{"compound": "orthorhombic HgO", "method": "r2SCAN+D4", "unit cell volume (8 atoms) [Å³]": 131.0, "volume per atom [Å³]": 16.37}
{"compound": "V2O5", "space_group": "Imm2, No. 44", "method": "DFT (r2SCAN)", "unit cell volume (14 atoms) [Å³]": 178.9}
{"compound": "LiCsGe2", "space_group": "Fd-3m, No. 227", "method": "DFT (r2SCAN)", "unit cell volume [Å³]": 2006, "number of formula units Z": 16}
{"compound": "rhombohedral KNbO3", "space_group": "R3m", "method": "DFT-PBEsol", "unit cell volume (hexagonal axes, 15 atoms) [Å³]": 192.5}